DFT results

Within r2SCAN, Li10Lu10O19 (P21/m) is found to have a density of 7.51 g/cm3, an energy relative to competing phases of 25 meV per atom and an energy of cohesion of 5.98 eV per atom. Within r2SCAN, Ag6BGe4P13Si4 (I-4) is found to have a density of 4.72 g/cm3 and an energy of cohesion of 3.73 eV per atom. Within r2SCAN, AsCdGe2P3Zn (P1) is found to have a density of 4.672 g/cm3, an average nearest-neighbor distance of 2.376 Å, a cell parameter a of 5.635 Å, a b of 5.663 Å, a c of 6.749 Å and a mean Zn-site bond distance (CN = 4) of 2.412 Å. Within r2SCAN, Nb2V4O9 (niobium vanadium oxide) (P-3c1) is found to have a density of 5.46 g/cm3 and an energy of cohesion of 6.45 eV per atom. GeSe4Yb2 (P21/m) was studied in r²SCAN+rVV10, where its density equals 7.03 g/cm3. Within r²SCAN+rVV10, KNi2In9 intermetallic (P6/mmm) is found to have a density of 7.01 g/cm3, an energy relative to competing phases of 12 meV per atom, an energy of cohesion of 3.07 eV per atom and an electronic density of states at the Fermi level N(EF) of 0.30 per eV per atom. Cl12Ge2PdRb2 (C2/m) was studied in r²SCAN+rVV10, where its density equals 2.83 g/cm3 and its energy of cohesion equals 3.09 eV per atom. Within PBEsol, PrScSi (praseodymium scandium silicide) (I4/mmm) is found to have a density of 5.155 g/cm3, an average nearest-neighbor distance of 2.924 Å, a cell parameter a of 4.193 Å, a c of 15.68 Å and a mean Pr-site bond distance (CN = 5) of 3.102 Å. Within r2SCAN, BaLaNbO5 (barium lanthanum niobium oxide) (P63/mmc) is found to have a density of 5.47 g/cm3, an energy relative to competing phases of 291 meV per atom and an energy of cohesion of 6.41 eV per atom. In experiments on TaN (hexagonal, P-62m), the density is 14.1 g/cm³ (directly measured, not X-ray density) and the cohesive energy is 7.8 eV per atom (atomization enthalpy at 298 K, thermochemical cycle). Within r2SCAN, TaN (tantalum nitride) (P63/mmc) is found to have a density of 15.11 g/cm3, an energy relative to competing phases of 374 meV per atom, an energy of cohesion of 7.36 eV per atom and an electronic density of states at the Fermi level N(EF) of 0.47 per eV per atom. Within r²SCAN+rVV10, amorphous 45.5HfO2·40.9ZrO2·13.6Al2O3 (remark: a learned potential made the glass) is found to have a density of 6.841 g/cm3, a Young modulus of 149.773 GPa, an average cation coordination number of 6.024, an average distance between bonded atoms of 2.064 Å and a formation energy E_f of -3.588 eV per atom. Bi2OS2 (P4/nmm) was studied in r²SCAN+rVV10, where its density equals 7.63 g/cm3, its energy relative to competing phases equals -5 meV per atom and its energy of cohesion equals 3.61 eV per atom.